{"formula": "B1 silicon carbide", "xc": "MACE-MPA-0 (machine-learned potential)", "volume of the conventional unit cell (8 atoms) [Å³]": 68.38, "volume per atom [Å³]": 8.547}
{"formula": "Cr1 Fe1 Rh2", "sg": "Pmmm", "xc": "DFT (r2SCAN)", "cell volume V (4 atoms) [Å³]": 53.00, "volume per atom [Å³]": 13.25}
{"formula": "AgSn2Te3", "sg": "Immm", "xc": "DFT (r2SCAN)", "unit-cell volume [Å³]": 350.3, "number of atoms in the cell": 12}
{"formula": "Se4 Sn1 Zr1", "sg": "P-3m1", "xc": "PET-OMat-S+D3(BJ) (machine-learned potential)", "unit-cell volume [Å³]": 150.8, "number of formula units Z": 1}
{"formula": "Li3MgRe2Pd18", "sg": "I4mm", "xc": "SevenNet-0 (machine-learned potential)", "unit-cell volume (Z = 2) [Å³]": 724.2, "volume per atom [Å³]": 15.09}
{"formula": "Nb6CN2", "sg": "P-3m1", "xc": "DFT (r2SCAN)", "volume of the unit cell (Z = 1) [Å³]": 124.3}
{"formula": "As1 Be2 P3 Si2", "sg": "C2", "xc": "sX-LDA", "cell volume V [Å³]": 266.3, "number of formula units Z": 2, "volume per atom [Å³]": 16.65}
{"formula": "Al2BN3", "sg": "P63mc", "xc": "PET-OMat-S (machine-learned potential)", "cell volume V (Z = 2) [Å³]": 109.8, "volume per atom [Å³]": 9.147}
{"formula": "Ca3 Mn1 O6 Zn1", "sg": "R-3c", "xc": "DFT (r2SCAN)", "unit cell volume (hexagonal axes) [Å³]": 760.3, "number of formula units Z": 6}
{"formula": "tetragonal silicon disulfide", "xc": "DFT-PBEsol", "cell volume V (Z = 4) [Å³]": 260.5}
{"formula": "iron(II) perrhenate", "sg": "P-1", "xc": "r2SCAN+U", "cell volume (77 atoms) [Å³]": 2358, "volume per atom [Å³]": 30.62}
{"formula": "uranium dinitride", "sg": "Fm-3m", "xc": "r2SCAN+rVV10", "unit cell volume [Å³]": 144.8, "number of formula units Z": 4}
{"formula": "K1 P1 Zn1", "sg": "P4/nmm", "xc": "DFT (r2SCAN)", "unit cell volume [Å³]": 134.4, "number of atoms in the cell": 6}
{"formula": "Co2 Fe1 Gd2", "sg": "Immm", "xc": "DFT (r2SCAN)", "unit-cell volume (10 atoms) [Å³]": 184.3, "volume per atom [Å³]": 18.43}
{"formula": "Ni3Ge2", "sg": "P-6m2", "xc": "DFT (r2SCAN)", "volume of the conventional unit cell (Z = 1) [Å³]": 63.80}
{"formula": "Ni1 Ru1", "sg": "P4/mmm", "xc": "DFT-PBE", "unit-cell volume [Å³]": 24.76, "number of formula units Z": 1}
{"formula": "MnFe2Co3", "sg": "Cmmm", "xc": "MEAM (force field)", "volume of the conventional unit cell (12 atoms) [Å³]": 137.1}
{"formula": "ordered Si0.5Sn0.5O2", "sg": "Cmmm", "xc": "r2SCAN+D3(BJ)", "cell volume V [Å³]": 117.4, "number of atoms in the cell": 12, "volume per atom [Å³]": 9.783}
{"formula": "C16H12F3NO2", "sg": "P-1", "xc": "r2SCAN+rVV10", "unit cell volume [Å³]": 671.8, "number of formula units Z": 2, "volume per atom [Å³]": 9.880}
{"formula": "Ba1 Ga2 In2 Mg1", "sg": "P-3m1", "xc": "DFT-PBEsol", "cell volume [Å³]": 151.4, "number of atoms in the cell": 6, "volume per atom [Å³]": 25.24}
{"formula": "protactinium tetrachloride", "sg": "I4_1/amd", "xc": "r2SCAN+rVV10", "volume of the conventional unit cell [Å³]": 525.8, "number of formula units Z": 4}
{"formula": "K2Sb4S7", "sg": "C2/c", "xc": "DFT (r2SCAN)", "cell volume [Å³]": 1455, "number of atoms in the cell": 52}
{"formula": "Ta5 W4", "sg": "P-3m1", "xc": "PET-MAD-S 1.6 (machine-learned potential)", "cell volume [Å³]": 152.8, "number of atoms in the cell": 9}
{"formula": "Cu1 N2 Zr1", "sg": "R-3m", "xc": "MACE-MPA-0 (machine-learned potential)", "unit cell volume (hexagonal axes, 12 atoms) [Å³]": 132.0}
{"formula": "Al3 Ga3 In2 N8", "sg": "Pm", "xc": "PET-OMat-S (machine-learned potential)", "unit cell volume [Å³]": 197.4, "number of atoms in the cell": 16}
{"formula": "Al4 As1 N3", "sg": "Cm", "xc": "PET-MAD-S 1.6 (machine-learned potential)", "volume of the unit cell (16 atoms) [Å³]": 207.9}
{"formula": "Ag1 Hg3 Mg2", "sg": "R-3m", "xc": "PET-MAD-S 1.6 (machine-learned potential)", "cell volume V (hexagonal axes, Z = 3) [Å³]": 392.6}
{"formula": "TiTeHI", "sg": "R3m", "xc": "rVV10", "volume of the unit cell (hexagonal axes) [Å³]": 257.6, "number of atoms in the cell": 12, "volume per atom [Å³]": 21.46}
{"formula": "H1 Na1 O6 P2", "sg": "C2", "xc": "DFT (r2SCAN)", "cell volume (Z = 4) [Å³]": 522.0}
{"formula": "Au1 Br3 Cl1 K2", "sg": "Amm2", "xc": "DFT-PBEsol", "cell volume V (Z = 2) [Å³]": 448.1}
{"formula": "O7 Pa2 Sr2", "sg": "Fd-3m", "xc": "r2SCAN+rVV10", "volume of the conventional unit cell [Å³]": 1446, "number of atoms in the cell": 88}
{"formula": "SrSi2", "sg": "P4/nmm", "xc": "r2SCAN+D3(BJ)", "volume of the unit cell (6 atoms) [Å³]": 139.5}